Simulation summary

Calculations on Y₂CoIn intermetallic (P4/mmm) with r2SCAN yield a bulk elastic modulus of 68 GPa.